{"compound": "Li2TiV3O8", "space_group": "R-3m", "method": "r2SCAN+U", "ε2 at 0.5 eV excluding the intraband (Drude) term": 6.6, "ε2 at 0.75 eV excluding the intraband (Drude) term": 5.1, "ε2 at 1 eV excluding the intraband (Drude) term": 1.5, "ε2 at 1.25 eV excluding the intraband (Drude) term": 4.1, "ε2 at 1.5 eV excluding the intraband (Drude) term": 3.1, "ε2 at 2 eV excluding the intraband (Drude) term": 0.44}